First-principles data

r2SCAN+rVV10 gives the lithium strontium bismuth chloride LiSrBiCl6 (P-31c) a formation energy relative to the convex hull of 65 meV atom⁻¹, an atomization energy per atom of 3.48 eV per atom, a volumetric mass density of 3.51 g/cm³ and a DFT+SOC formation energy of -1.882 eV per atom.
r²SCAN predicts that the scandium nickel ruthenium boride ScNiRu2B (P4/mmm) has a magnitude of CQ(Ni) of 3.43 MHz, a position of the highest-frequency peak in the nickel NQR spectrum of 1.72 MHz, an EFG Vzz (Ru) of 10.1 ×10²¹ V/m², a ηQ(Ru) of 0.94, a magnitude of CQ(Ru) of 112 MHz and a position of the highest-frequency peak in the ruthenium NQR spectrum of 30.0 MHz.